| compound | symmetry | theory | remark | result |
|---|---|---|---|---|
| CsLiTeBr2Cl4 | C2, no. 5 | HSE06 | - | volume of the unit cell 639.1 Å³; number of formula units Z 2; volume per atom 35.50 Å³ |
| RaCu6Sn2 | P4/mmm | r2SCAN | - | volume of the unit cell 178.2 Å³; number of formula units Z 1; volume per atom 19.80 Å³ |
| Ti2MoC2Si | P6_3mc, no. 186 | PBEsol | - | volume of the unit cell (Z = 2) 139.3 Å³ |
| GaAl4P2N3 | C2 | PET-OMAD-S (machine-learned potential) | - | volume of the unit cell 275.9 Å³; number of formula units Z 2 |
| TiSn2S6 | P-31m | rev-vdW-DF2 | - | volume of the unit cell (9 atoms) 197.0 Å³; volume per atom 21.88 Å³ |
| Mg3ZnO4 | Pm-3m, no. 221 | PBEsol | - | volume of the unit cell 75.62 Å³; number of formula units Z 1; volume per atom 9.452 Å³ |
| ramsdellite TiO2 | Pnma | HSE06 | - | volume of the unit cell 136.3 Å³; number of formula units Z 4 |
| Fe3Ir | Pm-3n, no. 223 | r2SCAN | - | volume of the unit cell (Z = 2) 102.9 Å³ |
| CdPt5P | P4/mmm, no. 123 | PET-OMat-S (machine-learned potential) | - | volume of the unit cell 112.6 Å³; number of atoms in the cell 7 |
| YMnRuP2 | I-4m2 | r2SCAN | - | volume of the unit cell 153.9 Å³; number of atoms in the cell 10 |
| Tl3Cl2I | P-6m2, no. 187 | MACE-MPA-0 (machine-learned potential) | - | volume of the unit cell (6 atoms) 230.3 Å³ |
| YIr | P6_3/mmc, no. 194 | HSE03 | doubtful: it relaxed to a cell whose proportions differ from the given one's by over 8% | volume of the unit cell 89.71 Å³; number of formula units Z 2; volume per atom 22.43 Å³ |
| TaMoCN | R-3m, no. 166 | r2SCAN | - | volume of the unit cell (hexagonal axes) 258.5 Å³; number of formula units Z 6 |
| MnSbS2Cl | Pnma, no. 62 | r²SCAN+rVV10 | - | volume of the unit cell (20 atoms) 435.2 Å³ |
| Rb3Mn2Cl2F5 | I4/mmm, no. 139 | r²SCAN+U | - | volume of the unit cell (24 atoms) 463.0 Å³; volume per atom 19.29 Å³ |
| magnesium hexafluorosilicate (MgSiF6) | Fm-3m, no. 225 | r2SCAN | - | volume of the unit cell 391.4 Å³; number of formula units Z 4; volume per atom 12.23 Å³ |
| orthorhombic germanium monosulfide | Pnma, no. 62 | rev-vdW-DF2 | - | volume of the unit cell (Z = 4) 167.2 Å³ |
| Sc2Zn6Si3 | P-62m | r2SCAN | - | volume of the unit cell 177.8 Å³; number of atoms in the cell 11; volume per atom 16.16 Å³ |
| ordered Mg0.4Hg0.2Zn0.4Se | I-4m2, no. 119 | r²SCAN+rVV10 | - | volume of the unit cell (20 atoms) 502.0 Å³ |
| gallium antimonide (GaSb) | - | PET-OMat-S (machine-learned potential) | - | volume of the unit cell (Z = 4) 240.1 Å³ |
| Tl2PBi | I-42d, no. 122 | PBEsol | - | volume of the unit cell 528.8 Å³; number of atoms in the cell 16 |
| Ta4V4FeCo3 | P422, no. 89 | r²SCAN+rVV10 | - | volume of the unit cell (24 atoms) 332.6 Å³; volume per atom 13.86 Å³ |
| Cs3CuC4 | R-3m | r2SCAN | - | volume of the unit cell (hexagonal axes, 24 atoms) 728.2 Å³ |
| PbSrSn2O6 | P-6m2 | PBEsol | - | volume of the unit cell (Z = 1) 150.1 Å³ |
| cubic lithium bismuthide | Fm-3m, no. 225 | LDA | - | volume of the unit cell (16 atoms) 282.0 Å³ |
| SrGaSnH | P3m1, no. 156 | r2SCAN | - | volume of the unit cell 88.44 Å³; number of atoms in the cell 4; volume per atom 22.11 Å³ |
| LiBe2 | Fd-3m, no. 227 | r2SCAN | - | volume of the unit cell (24 atoms) 245.3 Å³; volume per atom 10.22 Å³ |
| MnV4W | F-43m, no. 216 | MACE-MPA-0 (machine-learned potential) | - | volume of the unit cell (Z = 4) 338.4 Å³ |
| LiPbNdIrO6 | Pc, no. 7 | r2SCAN | - | volume of the unit cell 245.6 Å³; number of formula units Z 2; volume per atom 12.28 Å³ |
| NaCu4Se4 | P63/mmc | r2SCAN | - | volume of the unit cell 349.0 Å³; number of formula units Z 2 |
| LiBiBr4 | C2/m, no. 12 | r²SCAN+rVV10 | - | volume of the unit cell (12 atoms) 358.4 Å³ |
| TaP | I41md | LAK | - | volume of the unit cell 128.8 Å³; number of atoms in the cell 8 |